Pb3O4 (space group P42/mbc) by G0W0@r2SCAN (with r2SCAN's spin-orbit coupling added) → calculated excess of the least direct gap over the band gap by G0W0 with spin-orbit coupling 0.06 eV